With PBEsol, we obtain for GeSiO4 (Cmmm) a volume of the conventional unit cell of 104.4 Å³ and a number of formula units Z of 2. Calculations on Hf2Ni2Sn (P42/mnm) with PBE yield a volume of the conventional unit cell (Z = 4) of 340.4 Å³.